Simulation summary

According to PBEsol, ε-Ti2N (P42/mnm) (+2.4% biaxial strain in the (001) plane) has a c-axis resistivity scaling figure of merit (ρ_0λ) of 7.818 10⁻¹⁶ Ω m², a strain energy of 19.51 meV atom⁻¹ and an average in-plane stress (tensile positive) of 10.35 GPa.
At the PBEsol level, TiTe (P4/nmm) shows a ρ of 6.79 g/cm3 and a DOS at E_F of 0.57 per eV per atom.
According to PBE, hexagonal Ti₅SnS₄ (No. 187) has a bulk modulus of 125 GPa.
At the r2SCAN level, tetragonal LuMn₂Si₂ (No. 139) shows a formation energy per atom of -0.61 eV per atom.
At the r2SCAN+rVV10 level, monoclinic AgPbI₃ (No. 12) shows a ρ of 5.94 g/cm3, a decomposition energy ΔE_d (compound minus competing phases) of 22 meV atom⁻¹ and an atomization energy per atom of 2.65 eV per atom.
At the r2SCAN level, rhombohedral LaCd (No. 166) shows a density of states N(E) averaged over approximately E_F ± 0.4 eV of 1.058 states/eV per atom.
At the r2SCAN level, rhombohedral PbUO₂F₆ (No. 148) shows a net magnetic moment μ of 0.00 μB/atom.
At the r2SCAN+rVV10 level, monoclinic Bi₂Hf₅S₁₃ (No. 10) shows a ρ of 5.99 g/cm3 and an atomization energy per atom of 5.34 eV per atom.